First-principles data

## HgAu2SiTe4 in I-42m
HSE results
formation energy per atom: -0.13 eV per atom

## glassy Sb0.29Ge0.26Te0.24Se0.21
r2SCAN+rVV10 results
remark: a learned potential made the glass
harmonic phonon specific heat at 100 K: 0.190 J/(g K)
harmonic phonon specific heat at 150 K: 0.217 J/(g K)
harmonic phonon specific heat at 200 K: 0.228 J/(g K)
harmonic phonon specific heat at 250 K: 0.234 J/(g K)
harmonic phonon specific heat at room temperature: 0.238 J/(g K)
harmonic phonon specific heat at 400 K: 0.241 J/(g K)